Computed values

| Crystal | Space group | System | Theory | Result |
|---|---|---|---|---|
| Cu₂O₄Y(11-1) surface | #15 | terminated by O over O and 3 Cu, from the bulk band edges | r²SCAN | surface electron affinity 6.4 eV |
| CdK₂O₂(010) surface | #60 | 12.3 Å thick film | r2SCAN+D3(BJ)-ATM | surface electron affinity 2.0 eV |
| CdPbS₃Sn(11-20) surface | #156 | 4.0 Å thick film | HSE | surface electron affinity 2.9 eV |
| ordered Sr₀.₅Ca₀.₅F₂(0001) surface | #166 | terminated by F over Ca, from the bulk band edges | r²SCAN | surface electron affinity 0.8 eV |
| Y6WO12 | R-3 | (0001) surface, ending in 3 O over 3 O and 3 Y, from the bulk band edges | r²SCAN | surface electron affinity 2.9 eV |
| caesium tetrachloroaluminate (CsAlCl₄) | #62 | (001) surface plane, terminated by Cl over Cl and CsCl₂, from the bulk band edges | HSE | surface electron affinity 1.7 eV |
| AlN₃Sr₃(001) surface | #14 | terminated by Sr over N, from the bulk band edges | r²SCAN | surface electron affinity -0.1 eV |
| Cd2Zn2TeSe3 | C2 | (11-1) surface, ending in Se over CdZn, from the bulk band edges | HSE | surface electron affinity 4.3 eV |
| Cd₂HgS₃(33-1) surface | #9 | terminated by Cd2HgS3 over Cd2HgS3, from the bulk band edges | r2SCAN+rVV10 | surface electron affinity 5.2 eV |
| AsCrS₄(100) surface | #12 | terminated by 2 S over CrAs, from the bulk band edges | r2SCAN+rVV10 | surface electron affinity 6.0 eV |
| Be2Sn2As3P | C2 | (001) surface, ending in half a plane of P over Be, from the bulk band edges | r²SCAN | surface electron affinity 3.9 eV |
| Ge₂O₆Zr | - | (10-11)-oriented film, film thickness ~12 Å, plane indexed on the ordered lattice, S replacing the outermost O atoms | r²SCAN | electron affinity 3.8 eV |
| CuGaSTe(101) surface | #24 | terminated by Cu over S, from the bulk band edges | HSE | surface electron affinity 4.1 eV |
| BBaBiO₄(001) surface | #62 | terminated by Ba over 2 O, from the bulk band edges | r²SCAN | surface electron affinity 0.8 eV |
| CaIrO₄(010) surface | #14 | 5.1 Å thick film | HSE12s | surface electron affinity 5.2 eV |
| Hf2MoO6 | P-1 | (01-1) surface, ending in O over O and Hf2MoO2, from the bulk band edges | r2SCAN+U | surface electron affinity 4.8 eV |
| Ba₂Cu₂O₅(100) surface | #33 | terminated by O (out of BaO) over Cu, Ba (out of BaO) and O, from the bulk band edges | r²SCAN | surface electron affinity 3.5 eV |
| Ag₂BInSe₄(101) surface | #82 | terminated by Ag over Se, from the bulk band edges | HSE | surface electron affinity 4.3 eV |
| trisodium arsenide (Na₃As) | #194 | (10-11) surface plane, terminated by Na over 2 Na, from the bulk band edges | HSE | surface electron affinity 2.1 eV |
| SrMgP3O2N5 | P21/c | (10-2) surface, ending in PN over O, from the bulk band edges | r²SCAN | surface electron affinity 0.9 eV |
| C₈H₁₆FeN₄Na₂O₄S₂(100) surface | #14 | terminated by a half layer of Na over 2 H, from the bulk band edges | r2SCAN+rVV10 | surface electron affinity 2.0 eV |
| O₆Pt₂Sr₃(111) surface | #15 | terminated by Sr over Sr and 2 O, from the bulk band edges | HSE | surface electron affinity 0.1 eV |
| ordered Hf₀.₅Zr₀.₅O₂(10-1) surface | #4 | terminated by 2 O over O, from the bulk band edges | HSE | surface electron affinity 1.2 eV |
| Ba₂PSbZn(100) surface | #11 | terminated by P over Ba, from the bulk band edges | r2SCAN+rVV10 | surface electron affinity 2.4 eV |
| CuF3 | - | neutral Cu vacancy in a sheet, 32-atom cell | HSE | electron affinity 9.0 eV |
| Ca2FeSbO6 | P21/c | (001) surface, ending in 2 O over FeSb, from the bulk band edges | HSE | surface electron affinity 3.5 eV |
| diiridium trisulfide (Ir₂S₃) | #60 | (100) surface plane, terminated by S over Ir, from the bulk band edges | HSE | surface electron affinity 3.8 eV |
| H-lanthanum orthoborate(11-1) surface | - | terminated by O over O and O, from the bulk band edges | HSE | surface electron affinity 0.8 eV |
| Cs3MgH5 | I4/mcm | (110) surface, ending in half a plane of Cs2H2 over Cs, from the bulk band edges | r²SCAN | surface electron affinity 0.3 eV |
| Br₂CaClK(100) surface | #63 | 8.4 Å thick film | r²SCAN | surface electron affinity 1.9 eV |
| GdGeKS₄(10-4) surface | #4 | terminated by K (out of K₂Gd₂) over S, a half layer of K₂Gd₂, Ge, 3 S, S, 3 S, Ge, KGd₂ (out of K₂Gd₂) and Ge, from the bulk band edges | HSE | surface electron affinity 1.2 eV |
| HfTiO4 | P-1 | (-111) surface, ending in O over O and O, from the bulk band edges | HSE | surface electron affinity 3.6 eV |